Simulation summary

Formula & Space group & Method & Result \\
\hline
Sr4MgCrO4(CO3)2 & C2 & r²SCAN+U+rVV10 & cell volume V (Z = 2) 456.8 Å³ \\
RbPbCl3 & R-3c & r²SCAN+SOC & cell volume V (hexagonal axes, Z = 6) 1026 Å³ \\
CsNbWO6 & Imma & GGA-PBEsol & cell volume V 560.6 Å³; number of atoms in the cell 36 \\
LiLuTi2O6 & Pmc21 & r2SCAN meta-GGA & cell volume V 212.2 Å³; number of formula units Z 2 \\